{"formula": "monoclinic TaAu5", "sg": "C2/m, No. 12", "case": "P = 6 GPa", "xc": "r²SCAN", "longest Au–neighbour distance in the first coordination sphere [angstrom]": 3.092, "relative volume variation [%]": -3.464}